DFT results

PBE gives HfMoWTiO8 (space group Pmmm) (-1% biaxial strain in the (100) plane) a distance from molybdenum to the furthest atom in its first coordination sphere of 2.051 angstrom and an ε_zz (z normal to the (100) plane) of 1.050 %.

PBEsol gives WMoSi4 (space group C2/m) (-1.5% uniaxial strain along [001]) a distance from molybdenum to the furthest atom in its first coordination sphere of 2.623 angstrom and a ⟨ε_⊥⟩ of 0.303 %.